compound  space group  system  theory  remark  result
tetragonal MgBaPF  P4/nmm, tetragonal  -  r2SCAN  -  vibrational Helmholtz free energy at 50 K 37 meV/atom; vibrational Helmholtz free energy at 100 K 34 meV/atom; vibrational Helmholtz free energy at 200 K 18 meV/atom; vibrational Helmholtz free energy at 298 K -8 meV/atom; vibrational Helmholtz free energy at 600 K -130 meV/atom; vibrational Helmholtz free energy at 1000 K -351 meV/atom
orthorhombic In4PtPdNa2  Amm2, orthorhombic  -  r2SCAN  -  spectral width of the indefinite-permittivity range 0.00 eV; average interband ε₂ between 800 and 2500 nm 33
rhombohedral Cu4NaAs2  R-3m, rhombohedral  -  r2SCAN  -  density of electronic states at εF 0.28 per eV per atom
Y2PtN2  I4/mmm  -  r2SCAN  -  Vzz(Y) 6.57 ×10²¹ V/m²; EFG asymmetry parameter η at the Y site 0.00; Vzz(N) 3.83 ×10²¹ V/m²; EFG asymmetry parameter η at the N site 0.00; N NQCC (absolute value) 1.89 MHz; maximum nitrogen nuclear quadrupole resonance (NQR) frequency 1.42 MHz
monoclinic ZnGaInO4  P2/m, monoclinic  Sn-vacancy pair (Sn_In–V_Zn), ordered arrangement of the alloy atoms  r2SCAN  Sn_In–v_Zn can rearrange into a lower defect  metastable trap level Et − Ev (0/-) 0.22 eV
rhombohedral BeCu4Hf  R3m, rhombohedral  -  r2SCAN  -  Be NQCC (absolute value) 0.299 MHz; maximum beryllium nuclear quadrupole resonance (NQR) frequency 0.150 MHz
C14H11N3O4  P21  -  r2SCAN+rVV10 shifted to the HSE06 gap  -  static refractive index n(0) 1.83; electronic dielectric constant 3.33; real part of the complex refractive index at 589 nm 1.89; long-wavelength birefringence 0.393; Δn at 589 nm 0.444; constringence 16
2H-MoS2  -  As at an interstitial site  r2SCAN+rVV10 with HSE06 band edges  -  number of unpaired electrons in the +3 charge state 0.00; number of unpaired electrons in the +2 charge state 1; number of unpaired electrons in the -1 charge state 0.00